{"formula": "Sr3Au2", "sg": "R-3", "xc": "GGA-PBEsol", "net magnetization [μB/atom]": 0.00}